Calculated properties

r2SCAN predicts that In3Pt12Rh [P4/mmm] (remark: metallic, and in good metals electrons carry most of the heat) has a bulk-to-shear modulus ratio of 3.44, a vl of 4.17 km/s, a transverse sound velocity of 1.91 km/s, an average sound velocity of 2.15 km/s, a θD of 255 K and a lower limit of lattice thermal conductivity of 0.70 W/(m K).